DFT-r2SCAN run on Sr2Au5Ga3 in Ibam finished: mean Bader charge (Sr) = 1.47 e, mean Bader charge (Au) = -0.84 e, mean Bader charge (Ga) = 0.43 e